| formula | symmetry | functional | result |
|---|---|---|---|
| Li2InGaSe4 | Pm, #6 | PBE | unit cell volume 205.0 Å³; number of atoms in the cell 8; volume per atom 25.62 Å³ |
| ferroelectric NaNO2 | - | PBEsol | cell volume 105.8 Å³; number of formula units Z 2 |
| MgZrPd2 | P63/mmc, #194 | HSE06 | conventional cell volume 142.6 Å³; number of formula units Z 2 |
| Zr2Co3NiSi4 | C222 | r²SCAN | volume of the unit cell 267.7 Å³; number of formula units Z 2; volume per atom 13.39 Å³ |
| Ba2Ca2Au4As3P | Cm, #8 | r²SCAN | unit cell volume 584.9 Å³; number of formula units Z 2 |
| tetragonal CaTiO3 | - | HSE06 | conventional cell volume (Z = 4) 222.3 Å³; volume per atom 11.11 Å³ |
| TiNi4P2 | P42/mnm, #136 | r²SCAN | unit cell volume (Z = 2) 161.4 Å³; volume per atom 11.53 Å³ |
| HfGe2 | I4/mmm, #139 | r²SCAN | unit cell volume (6 atoms) 106.0 Å³ |
| TiZr2SiO8 | Cmm2 | MACE-MPA-0 (machine-learned potential) | unit cell volume 268.2 Å³; number of formula units Z 2; volume per atom 11.17 Å³ |
| KNa2SbSeS3 | Cm | PET-OMAD-S+D3(BJ) (machine-learned potential) | unit cell volume 374.9 Å³; number of atoms in the cell 16 |
| SnS | Pnma, #62 | PBEsol | unit cell volume (8 atoms) 187.2 Å³ |
| LiBeBO3 | P-1 | PBE | cell volume V 104.9 Å³; number of atoms in the cell 12; volume per atom 8.740 Å³ |
| BaCa3Pd | Pm-3m, #221 | PET-OMAD-S (machine-learned potential) | unit cell volume 184.6 Å³; number of formula units Z 1 |
| SbTeSe4 | P-1, #2 | r²SCAN+rVV10 | cell volume V 388.7 Å³; number of atoms in the cell 12; volume per atom 32.39 Å³ |
| SrMn2Ge2 | I4/mmm | r²SCAN | cell volume 202.6 Å³; number of atoms in the cell 10; volume per atom 20.26 Å³ |
| WMoVSe6 | Cm, #8 | rVV10 | unit-cell volume 379.9 Å³; number of formula units Z 2; volume per atom 21.10 Å³ |
| HfZrCN | P21/m, #11 | PW91 | unit cell volume 99.74 Å³; number of formula units Z 2 |
| rutile TiO2 | - | PBE+U | unit cell volume 65.79 Å³; number of formula units Z 2; volume per atom 10.97 Å³ |
| TiTaMoRu | P4mm, #99 | MS0 | volume of the unit cell (Z = 1) 62.16 Å³ |
| Ba2AuS2Br | R-3m, #166 | PBEsol | cell volume V (hexagonal axes, 18 atoms) 661.2 Å³ |
| C3H9ClSn | P21/m | HSE06+D3 | unit cell volume (Z = 2) 339.1 Å³; volume per atom 12.11 Å³ |
| Cd2HgSeTe2 | Cm, #8 | HSE06 | unit cell volume 397.9 Å³; number of atoms in the cell 12; volume per atom 33.16 Å³ |
| Sc5MgAu6 | Immm, #71 | r²SCAN+rVV10 | volume of the conventional unit cell 453.4 Å³; number of formula units Z 2 |
| CaAs2O6 | P-31m, #162 | r²SCAN+D3(BJ) | unit cell volume (Z = 1) 102.6 Å³ |
| Nb2SeF14 | P21/c, #14 | r²SCAN+rVV10 | volume of the unit cell 1047 Å³; number of formula units Z 4 |
| LiAlSe2 | P-3m1, #164 | PET-OMAD-S (machine-learned potential) | cell volume V (Z = 1) 73.26 Å³ |
| SnWO4 | Cmmm, #65 | r²SCAN | unit cell volume 282.0 Å³; number of atoms in the cell 24 |
| PbNbO3 | Pm-3m | PET-OMAD-S (machine-learned potential) | volume of the conventional unit cell 66.16 Å³; number of atoms in the cell 5; volume per atom 13.23 Å³ |
| Er3MnC4 | Immm, #71 | PBE | volume of the conventional unit cell 212.8 Å³; number of formula units Z 2 |
| hcp Ca | - | PET-OMAD-S (machine-learned potential) | conventional cell volume 81.24 Å³; number of atoms in the cell 2 |
| CoSi | F-43m, #216 | MACE-MPA-0 (machine-learned potential) | cell volume V (Z = 4) 135.1 Å³ |
| Re5Fe | Cmmm | PET-OMat-S (machine-learned potential) | unit-cell volume 172.6 Å³; number of formula units Z 2; volume per atom 14.38 Å³ |